When BaBi₂Ca₂O₇ [#139] is calculated with r²SCAN, the absorption of a small sphere in water (400 to 700 nm) is 6.2 μm²/μm³ and the absorption of a small sphere in water (700 to 1350 nm) is 28 μm²/μm³.

When InS₈Zr₄ [#166] is calculated with r2SCAN+rVV10, the absorption of a small sphere in water (400 to 700 nm) is 9.8 μm²/μm³ and the absorption of a small sphere in water (700 to 1350 nm) is 5.0 μm²/μm³.

We ran r²SCAN on BaCuIn₅Pt [#44] and found that its absorption of a small sphere in water (400 to 700 nm) is 16 μm²/μm³ and its absorption of a small sphere in water (700 to 1350 nm) is 3.6 μm²/μm³.

We ran r²SCAN on Pd₇Sc [#225] and found that its absorption of a small sphere in water (400 to 700 nm) is 19 μm²/μm³ and its absorption of a small sphere in water (700 to 1350 nm) is 4.2 μm²/μm³.